- cupromolybdite (Mo2Cu3O9): harmonic phonons (r2SCAN, with PBEsol+U's Born charges) ratio of the lowest phonon gap's upper edge to its lower (1 if there is no gap) by r2SCAN 1.1, zero-point energy by r2SCAN 67.3 meV per atom, vibrational entropy at 298 K by r2SCAN 316 J/(mol K), harmonic heat capacity at 298 K by r2SCAN 265 J/(mol K)
- NiCo2PtGe2 (space group Pmm2): PBEsol+DMFT electronic heat capacity coefficient γ 27.336 mJ/(mol K²)
- MoZrN (space group P4/nmm): r2SCAN, quasi-harmonic to first order, at constant pressure, with the electrons' part, if any heat capacity at constant pressure at 300 K by r2SCAN 63.3 J/(mol K)
- Hf (space group P6/mmm): PBEsol with spin–orbit coupling superconducting gap 0.046 meV, London penetration depth 63 nm, coherence length 1300 nm, Sommerfeld coefficient with phonon enhancement 2.4 mJ/(K² mol of formula units), states of both spins at Fermi level 0.71 per eV per atom, plasma energy 3.7 eV [expt.: Hf (α, A3, P63/mmc): Sommerfeld coefficient 2.21 mJ/(mol K²)]
- Mg3LaSi2 (space group C2/m): r2SCAN energy above hull 47 meV/atom, cohesive energy 3.46 eV/atom, states at Fermi level 0.26 per eV per atom, unenhanced Sommerfeld coefficient 3.66 mJ/(mol K²), density 3.38 g/cm³
- FeMoTa2 (space group Fm-3m): PBEsol+DMFT electronic heat capacity coefficient γ 5.196 mJ/(mol K²)
- Zn8TiZr3 (space group P3m1): r2SCAN energy above hull 8 meV/atom, cohesive energy 3.14 eV/atom, states at Fermi level 0.47 per eV per atom, unenhanced Sommerfeld coefficient 13.3 mJ/(mol K²), density 7.24 g/cm³
- MgZr2Mn (space group P4/mmm): r2SCAN energy above hull 67 meV/atom, cohesive energy 4.09 eV/atom, states at Fermi level 0.67 per eV per atom, unenhanced Sommerfeld coefficient 6.28 mJ/(mol K²), density 5.19 g/cm³